Calculations on CsF8Ga3 (No. 129) with derived from HSE06, and from the study of self-trapping (r2SCAN+rVV10, with the carrier's self-interaction removed), with any spin-orbit correction yield a calculated band gap, with any spin-orbit shift, less the depth of the self-trapped hole's level of 1.70 eV.